Computed values

MnNi$_9$Ga$_2$ (P4/mmm) / r²SCAN / highest magnetic moment on any atom: 3.52 μB / volume magnetization μ$_{0M}$: 0.64 T / spin polarization ratio at the Fermi energy (absolute value): 29 % / magnetic energy difference ΔE = E$_{other}$ − E$_{FM}$ (lowest-energy other order): 11 meV per magnetic atom
Ag$_2$Al (P2$_1$/m), (010) surface plane, 10.4 Å slab / DFT-LDA (remark: doubtful) / N(E) within ~0.2 eV of E$_F$: 0.268 states/eV per atom
Li$_3$CrO$_4$Cl (P4/nmm) / r²SCAN / number of 3d electrons per chromium atom in filled states: 3.9 / normalized first moment of the occupied Cr 3d projected density of states about the VBM: -3.61 eV / number of 3p electrons per chlorine atom in filled states: 5.7 / normalized first moment of the occupied Cl 3p projected density of states about the VBM: -1.18 eV / number of 2p electrons per oxygen atom in filled states: 4.8 / normalized first moment of the occupied O 2p projected density of states about the VBM: -1.99 eV
AgInSe$_2$ (silver indium selenide) (P3m1) / AFQMC on cohesion (with the RPA's size correction) / auxiliary-field QMC cohesive energy E$_{coh}$: 3.14 eV atom⁻¹ / ratio of the correlation contribution to the total cohesive energy: 50 %; vs measured: AgInSe2 (I-42d): cohesive energy 3.122 eV per atom (mass spectrometry)
BaPb$_3$ (R$\bar{3}$m) / r²SCAN / number of 5p electrons per barium atom in filled states: 5.9 / centroid of the occupied Ba 5p PDOS (E$_F$ = 0): -14.07 eV / number of 6s electrons per lead atom in filled states: 1.8 / centroid of the occupied Pb 6s PDOS (E$_F$ = 0): -8.30 eV / number of 6p electrons per lead atom in filled states: 2.6 / centroid of the occupied Pb 6p PDOS (E$_F$ = 0): -2.09 eV
C13H14BClN4O4 (P-1) / r2SCAN+rVV10 / ΔE$_f$: -0.37 eV atom⁻¹
CaAl$_2$As$_2$O$_7$ (R32), (10$\bar{1}$4) surface plane, O termination above Al, O and O / r²SCAN / energy of filled surface states above the top of the valence band: 0.61 eV / bulk CBM minus lowest unoccupied surface-state energy: 0.52 eV / mean tensile surface stress (τ$_{11}$ + τ$_{22}$)/2: -0.5 N/m
C18H32N4O4 (P-1) / r2SCAN+rVV10 / volume: 8.4 Å³ per atom